Calculated properties

With DFT-PBEsol, we obtain for ordered Hg₀.₅Zn₀.₅Te (space group No. 156) a cell volume (4 atoms) of 124.7 Å³.

With DFT (LDA), we obtain for AlTiCN (space group No. 123) a unit cell volume (Z = 1) of 36.33 Å³.

Calculations on Ag₂CdSiS₄ (space group No. 7) with DFT (r2SCAN) yield a unit cell volume of 357.1 Å³ and a number of formula units Z of 2.

With DFT-PBEsol, we obtain for double perovskite Ba₂CaTeO₆ a volume of the unit cell (40 atoms) of 586.2 Å³.

With r²SCAN-L, we obtain for CrPd12 (space group Im-3) (remark: not the ground state) a unit cell volume (Z = 2) of 405.6 Å³.

With DFT (r2SCAN), we obtain for CaLa3Co8P8 (space group P4/mmm) a unit-cell volume (20 atoms) of 309.6 Å³.

With DFT (LDA), we obtain for BSi2N (space group Pmm2) a unit-cell volume of 42.59 Å³ and a number of formula units Z of 1.

With DFT (r2SCAN), we obtain for ZrCoPH (space group No. 129) a cell volume V (Z = 2) of 89.68 Å³.

Calculations on shandite Ni₃Pb₂S₂ with DFT (r2SCAN) yield a unit-cell volume (hexagonal axes) of 373.4 Å³, a number of formula units Z of 3 and a volume per atom of 17.78 Å³.

With DFT-PBE, we obtain for CaLuPd (space group P-62m) a unit cell volume (9 atoms) of 231.6 Å³ and a volume per atom of 25.73 Å³.

With hybrid DFT (HSE06), we obtain for dimagnesium silicate (Mg₂SiO₄) (space group No. 148) a unit cell volume (hexagonal axes) of 1571 Å³ and a number of atoms in the cell of 126.

With DFT (LDA), we obtain for perovskite-type CdVO₃ (remark: doubtful) a conventional cell volume of 203.3 Å³, a number of atoms in the cell of 20 and a volume per atom of 10.17 Å³.

With DFT (r2SCAN), we obtain for LaAuZn2Si (space group Imm2) a unit cell volume (Z = 2) of 193.4 Å³ and a volume per atom of 19.34 Å³.

Calculations on Cs₂In₂Br₃F₃ (space group No. 160) with DFT-PBEsol yield a unit cell volume (hexagonal axes, Z = 3) of 842.6 Å³.

Calculations on Ba₂Cu₂SeSF₂ (space group No. 99) with DFT (r2SCAN) yield a unit cell volume (8 atoms) of 157.8 Å³ and a volume per atom of 19.72 Å³.

With r²SCAN+rVV10, we obtain for RbTlBr2 (space group P4/mmm) a cell volume of 128.3 Å³ and a number of atoms in the cell of 4.